Simulation summary

CaZn2Se3 (space group Cc, #9)
functional: r2SCAN+rVV10
unit cell volume: 620.6 Å³
number of atoms in the cell: 24

chalcopyrite CuInSe2
functional: r2SCAN meta-GGA
unit cell volume (Z = 4): 393.2 Å³

SmCo2Si (space group Pnma, #62)
functional: DFT (PBE)
cell volume V (16 atoms): 249.0 Å³

ZnTiMoO6 (space group P3, #143)
functional: r2SCANh
unit cell volume (9 atoms): 98.10 Å³

Ti3CrZn2C (space group Fd-3m, #227)
functional: DFT (PBE)
unit-cell volume: 1556 Å³
number of formula units Z: 16

Fe7Ir (space group Im-3m, #229)
functional: r2SCAN meta-GGA
unit cell volume (16 atoms): 195.7 Å³
volume per atom: 12.23 Å³

FeTe2 (space group C2/m, #12)
functional: r2SCAN+rVV10
unit cell volume (54 atoms): 1178 Å³
volume per atom: 21.82 Å³

HgMg2S2Te (space group P3m1, #156)
functional: PET-OMAD-S (machine-learned potential)
unit cell volume (Z = 2): 317.7 Å³

KSrP (space group F-43m)
functional: DFT-LDA
cell volume: 378.7 Å³
number of formula units Z: 4

BaSrTa2O7 (space group Immm, #71)
functional: r2SCAN meta-GGA
volume of the conventional unit cell (44 atoms): 635.4 Å³

Cd(OH)Cl (space group R-3m)
functional: r2SCAN+rVV10
unit cell volume (hexagonal axes, Z = 12): 737.3 Å³

BaThV2O6 (space group P21/m, #11)
functional: r2SCAN+U
cell volume: 249.6 Å³
number of formula units Z: 2